Simulation summary

CdCuZn2 [No. 123], lattice fixed to that of AgCuZn2 by r2SCAN -> ρ_0λ along c 12.86 10⁻¹⁶ Ω m²